crystal; space group; system; method; (PF/τ)_max (300 K) [×10¹⁰ W/(m K² s)]; (PF/τ)_max (600 K) [×10¹⁰ W/(m K² s)]; (PF/τ)_max (900 K) [×10¹⁰ W/(m K² s)]
SrSi(AsO4)2; C2/m; holes; r2SCAN+SOC; 16; 29; 37
NaDySe2; R-3m; holes; HSE06; 15; 38; 61